CO2 in P42/mnm was studied in r2SCAN+rVV10, where its cell volume (6 atoms) equals 78.23 Å³. Within DFT (r2SCAN), Cu6SbAsS8 in P-42m is found to have a cell volume (Z = 1) of 300.0 Å³. Cs2KInCl4 in Cm was studied in DFT (PBEsol), where its cell volume (Z = 2) equals 584.4 Å³. Mg2ZnCd3O6 in Cm was studied in SevenNet-l3i5 (machine-learned potential), where its cell volume equals 349.1 Å³ and its number of formula units Z equals 2. CuRhTiSi2 in I-4m2 was studied in DFT (r2SCAN), where its cell volume equals 139.5 Å³, its number of atoms in the cell equals 10 and its volume per atom equals 13.95 Å³. Au6Ag5 in C2/m was studied in DFT (r2SCAN), where its cell volume equals 397.1 Å³ and its number of atoms in the cell equals 22. LiF in Fm-3m was studied in DFT (LDA), where its cell volume (8 atoms) equals 59.85 Å³. Zn2CdTe3 in P31m was studied in DFT (LDA), where its cell volume equals 351.6 Å³, its number of atoms in the cell equals 12 and its volume per atom equals 29.30 Å³. Zn2Co3Hf2 in C2/m was studied in DFT (r2SCAN), where its cell volume equals 202.0 Å³, its number of formula units Z equals 2 and its volume per atom equals 14.43 Å³. FeSeO4 in Cmcm was studied in DFT (r2SCAN) (remark: not the ground state), where its cell volume equals 277.8 Å³ and its number of formula units Z equals 4. Within BLYP, La2MgY in Fm-3m is found to have a cell volume of 551.3 Å³ and a number of formula units Z of 4. NbAg3Se4 in P-43m was studied in DFT (PBE), where its cell volume (Z = 1) equals 244.4 Å³. Within DFT (PBEsol), NiPt2Fe in P2/m is found to have a cell volume (Z = 1) of 53.13 Å³. Within DFT (r2SCAN), Rh3Pu in Pm-3m is found to have a cell volume of 62.55 Å³ and a number of atoms in the cell of 4. Pt3Y2Si in P6/mmm was studied in DFT (r2SCAN), where its cell volume (Z = 2) equals 240.1 Å³ and its volume per atom equals 20.01 Å³. Within DFT (r2SCAN), AgBr3 in R-3m is found to have a cell volume (hexagonal axes, 12 atoms) of 376.1 Å³ and a volume per atom of 31.34 Å³. Within hybrid DFT (HSE06), SnMgN2 in R-3m is found to have a cell volume (hexagonal axes) of 133.2 Å³ and a number of formula units Z of 3. Y2CuPdO6 in P21/c was studied in r2SCAN+U, where its cell volume (Z = 2) equals 227.2 Å³. NbZr2HfN4 in P4/mmm was studied in r2SCAN+D3(BJ)-ATM, where its cell volume equals 92.48 Å³, its number of formula units Z equals 1 and its volume per atom equals 11.56 Å³. HfSc2CaO6 in R-3 was studied in MACE-MPA-0 (machine-learned potential), where its cell volume (hexagonal axes, Z = 3) equals 431.7 Å³. VTi2C2 in R-3m was studied in DFT (LDA), where its cell volume (hexagonal axes) equals 163.1 Å³ and its number of formula units Z equals 3. Within DFT (r2SCAN), ZnNi4Ca2Ge3 in P-4m2 is found to have a cell volume of 160.9 Å³, a number of atoms in the cell of 10 and a volume per atom of 16.09 Å³. Al2InN3 in Pmn21 was studied in DFT (PBEsol), where its cell volume (Z = 2) equals 143.3 Å³. SnZnCu2S4 in Fmm2 was studied in DFT (PBEsol), where its cell volume (32 atoms) equals 622.0 Å³.